Calculated properties

* Ba$_{2}$BiVO$_{6}$ [Cmc2$_{1}$], electrons: r2SCAN + SOC highest power factor over relaxation time (300 K) 9.9 ×10¹⁰ W/(m K² s), highest power factor over relaxation time (600 K) 15 ×10¹⁰ W/(m K² s), highest power factor over relaxation time (900 K) 16 ×10¹⁰ W/(m K² s)
* Cu$_{2}$ZrTeSe$_{2}$ [C2/m], electrons: r2SCAN + SOC (remark: The undoped crystal's own electrons and holes change the coefficient by 10 μV/K or more up to 10¹⁸ per cm³ at 300 K, up to 10¹⁹ at 600 K and up to 10²⁰ at 900 K, and the second set's often at heavier doping and lower temperature too. Those values, of which some even have their sign reversed, hang on the gap, and on giving electrons and holes the same relaxation time. r2SCAN usually makes a gap too narrow. HSE06 gives these bands a gap of 0.57 eV) highest power factor over relaxation time (300 K) 5.9 ×10¹⁰ W/(m K² s), highest power factor over relaxation time (600 K) 15 ×10¹⁰ W/(m K² s), highest power factor over relaxation time (900 K) 19 ×10¹⁰ W/(m K² s)
* C$_{4}$H$_{6}$N$_{11}$NaO$_{2}$ [C2/c], electrons: HSE06 + SOC highest power factor over relaxation time (300 K) 12 ×10¹⁰ W/(m K² s), highest power factor over relaxation time (600 K) 16 ×10¹⁰ W/(m K² s), highest power factor over relaxation time (900 K) 15 ×10¹⁰ W/(m K² s)
* CaTeO4 [Pbcn], holes: r2SCAN + SOC (remark: The holes are so heavy that they may hop rather than move in bands, which the calculation assumes) highest power factor over relaxation time (300 K) 8.9 ×10¹⁰ W/(m K² s), highest power factor over relaxation time (600 K) 13 ×10¹⁰ W/(m K² s), highest power factor over relaxation time (900 K) 14 ×10¹⁰ W/(m K² s)
* Li$_{2}$AlO(BO$_{3}$) [P2$_{1}$/c], electrons: r2SCAN + SOC highest power factor over relaxation time (300 K) 3.2 ×10¹⁰ W/(m K² s), highest power factor over relaxation time (600 K) 8.8 ×10¹⁰ W/(m K² s), highest power factor over relaxation time (900 K) 16 ×10¹⁰ W/(m K² s)
* Ba$_{4}$HfTi$_{3}$O$_{12}$ [I4mm], holes: HSE06 + SOC highest power factor over relaxation time (300 K) 13 ×10¹⁰ W/(m K² s), highest power factor over relaxation time (600 K) 34 ×10¹⁰ W/(m K² s), highest power factor over relaxation time (900 K) 52 ×10¹⁰ W/(m K² s)
* orthorhombic ZnGeN2 [Pna21], holes: HSE06 + SOC highest power factor over relaxation time (300 K) 12 ×10¹⁰ W/(m K² s), highest power factor over relaxation time (600 K) 35 ×10¹⁰ W/(m K² s), highest power factor over relaxation time (900 K) 53 ×10¹⁰ W/(m K² s)
* MgSb4Se7 [C2/m], electrons: r2SCAN + SOC (remark: The undoped crystal's own electrons and holes change the coefficient by 10 μV/K or more up to 10¹⁸ per cm³ at 600 K and up to 10¹⁹ at 900 K, and the second set's often at heavier doping and lower temperature too. Those values hang on the gap, and on giving electrons and holes the same relaxation time. r2SCAN usually makes a gap too narrow. HSE06 gives these bands a gap of 0.57 eV) highest power factor over relaxation time (with a coefficient of at least 100 microvolt per K, 300 K) 2.5 ×10¹⁰ W/(m K² s), highest power factor over relaxation time (with a coefficient of at least 100 microvolt per K, 900 K) 27 ×10¹⁰ W/(m K² s)
* Ba$_{5}$TeS$_{4}$ [C2/m], holes: r2SCAN + SOC highest power factor over relaxation time (300 K) 6.4 ×10¹⁰ W/(m K² s), highest power factor over relaxation time (600 K) 12 ×10¹⁰ W/(m K² s), highest power factor over relaxation time (900 K) 16 ×10¹⁰ W/(m K² s)
* SrGeOSe2 [P212121], electrons: HSE06 + SOC highest power factor over relaxation time (with a coefficient of at least 100 microvolt per K, 300 K) 2.2 ×10¹⁰ W/(m K² s), highest power factor over relaxation time (with a coefficient of at least 100 microvolt per K, 600 K) 5.6 ×10¹⁰ W/(m K² s)
* AgBiTe2 [R-3m], holes: r2SCAN + SOC (remark: The undoped crystal's own electrons and holes change the coefficient by 10 μV/K or more up to 10²⁰ per cm³ at 300 K, up to 10²⁰ at 600 K and up to 10²¹ at 900 K, and the second set's often at heavier doping and lower temperature too. Those values hang on the overlap, and on giving electrons and holes the same relaxation time. r2SCAN can close a real gap. HSE06 gives these bands a gap of 0.15 eV) highest power factor over relaxation time (300 K) 51 ×10¹⁰ W/(m K² s), highest power factor over relaxation time (600 K) 110 ×10¹⁰ W/(m K² s), highest power factor over relaxation time (900 K) 160 ×10¹⁰ W/(m K² s)
* SrYAgTe$_{2}$Se [Cmcm], holes: r2SCAN + SOC (remark: The undoped crystal's own electrons and holes change the coefficient by 10 μV/K or more up to 10¹⁸ per cm³ at 900 K, and the second set's often at heavier doping and lower temperature too. Those values hang on the gap, and on giving electrons and holes the same relaxation time. r2SCAN usually makes a gap too narrow. HSE06 gives these bands a gap of 1.37 eV) highest power factor over relaxation time (with a coefficient of at least 100 microvolt per K, 300 K) 4.9 ×10¹⁰ W/(m K² s)
* AgHgSbSe$_{2}$ [P2$_{1}$/m], holes: r2SCAN + SOC (remark: The undoped crystal's own electrons and holes change the coefficient by 10 μV/K or more up to 10¹⁸ per cm³ at 300 K, up to 10¹⁹ at 600 K and up to 10²⁰ at 900 K, and the second set's often at heavier doping and lower temperature too. Those values, of which some even have their sign reversed, hang on the gap, and on giving electrons and holes the same relaxation time. r2SCAN usually makes a gap too narrow. HSE06 gives these bands a gap of 0.33 eV) highest power factor over relaxation time (with a coefficient of at least 100 microvolt per K, 300 K) 8.7 ×10¹⁰ W/(m K² s), highest power factor over relaxation time (with a coefficient of at least 100 microvolt per K, 600 K) 37 ×10¹⁰ W/(m K² s)
* Ag$_{2}$GeTeS$_{2}$ [Imm2], electrons: HSE06 + SOC highest power factor over relaxation time (300 K) 12 ×10¹⁰ W/(m K² s), highest power factor over relaxation time (600 K) 32 ×10¹⁰ W/(m K² s), highest power factor over relaxation time (900 K) 50 ×10¹⁰ W/(m K² s)
* Ca$_{3}$C$_{3}$Se [P$\bar{6}$m2], electrons: r2SCAN + SOC highest power factor over relaxation time (300 K) 26 ×10¹⁰ W/(m K² s), highest power factor over relaxation time (600 K) 48 ×10¹⁰ W/(m K² s), highest power factor over relaxation time (900 K) 59 ×10¹⁰ W/(m K² s)
* antiferroelectric KCN, holes: r2SCAN + SOC highest power factor over relaxation time (300 K) 7.8 ×10¹⁰ W/(m K² s), highest power factor over relaxation time (600 K) 18 ×10¹⁰ W/(m K² s), highest power factor over relaxation time (900 K) 23 ×10¹⁰ W/(m K² s)
* bodieite (Bi$_{2}$(SO$_{4}$)(TeO$_{3}$)$_{2}$), holes: r2SCAN + SOC (remark: The holes are so heavy that they may hop rather than move in bands, which the calculation assumes) highest power factor over relaxation time (300 K) 6.9 ×10¹⁰ W/(m K² s), highest power factor over relaxation time (600 K) 11 ×10¹⁰ W/(m K² s), highest power factor over relaxation time (900 K) 12 ×10¹⁰ W/(m K² s)
* Ca$_{2}$HfS$_{4}$ [Cmmm], holes: r2SCAN + SOC highest power factor over relaxation time (300 K) 13 ×10¹⁰ W/(m K² s), highest power factor over relaxation time (600 K) 33 ×10¹⁰ W/(m K² s), highest power factor over relaxation time (900 K) 49 ×10¹⁰ W/(m K² s)
* antiperovskite Sr$_{3}$SbN, electrons: HSE06 + SOC highest power factor over relaxation time (300 K) 4.7 ×10¹⁰ W/(m K² s), highest power factor over relaxation time (600 K) 13 ×10¹⁰ W/(m K² s), highest power factor over relaxation time (900 K) 23 ×10¹⁰ W/(m K² s)
* Ag$_{2}$CdSnTe$_{3}$S [Cm], holes: HSE06 + SOC highest power factor over relaxation time (with a coefficient of at least 100 microvolt per K, 300 K) 4.7 ×10¹⁰ W/(m K² s)
* Sn$_{2}$SeS$_{3}$ [Pm], electrons: HSE06 + SOC highest power factor over relaxation time (300 K) 16 ×10¹⁰ W/(m K² s), highest power factor over relaxation time (600 K) 44 ×10¹⁰ W/(m K² s), highest power factor over relaxation time (900 K) 73 ×10¹⁰ W/(m K² s)
* Sr$_{2}$CaWO$_{6}$ [P2$_{1}$/c], holes: r2SCAN + SOC (remark: The holes are so heavy that they may hop rather than move in bands, which the calculation assumes) highest power factor over relaxation time (600 K) 11 ×10¹⁰ W/(m K² s)
* LaGaTeO$_{6}$ [P$\bar{3}$1c], holes: HSE06 + SOC highest power factor over relaxation time (300 K) 18 ×10¹⁰ W/(m K² s), highest power factor over relaxation time (600 K) 22 ×10¹⁰ W/(m K² s), highest power factor over relaxation time (900 K) 21 ×10¹⁰ W/(m K² s)
* Y$_{2}$O$_{2}$(CN$_{2}$) [P6$_{3}$/mmc], electrons: r2SCAN + SOC highest power factor over relaxation time (with a coefficient of at least 100 microvolt per K, 300 K) 4.1 ×10¹⁰ W/(m K² s), highest power factor over relaxation time (with a coefficient of at least 100 microvolt per K, 600 K) 19 ×10¹⁰ W/(m K² s)